{"formula": "Pb2TiO6", "sg": "Pbcn", "xc": "r²SCAN", "volume of the conventional unit cell [Å³]": 446.8, "number of atoms in the cell": 36}
{"formula": "tetragonal BaMg2PtAu", "sg": "#107", "xc": "GGA-PBEsol", "volume of the conventional unit cell [Å³]": 232.7, "number of atoms in the cell": 10}
{"formula": "L21 Ni2MnGa", "xc": "r2SCAN0", "volume of the conventional unit cell (16 atoms) [Å³]": 198.7}
{"formula": "orthorhombic Cd3BeZnSeTe4", "sg": "#21", "xc": "GGA-PBE", "volume of the conventional unit cell (40 atoms) [Å³]": 1224, "volume per atom [Å³]": 30.60}